Computed values

lanthanum zinc silicide La3Zn2Si (P4/mmm); SevenNet-l3i5 (machine-learned potential); cell volume V 157.4 Å³; number of atoms in the cell 6
rock-salt ZnS (Fm-3m); DFT (PBE); cell volume V 133.0 Å³; number of formula units Z 4; volume per atom 16.62 Å³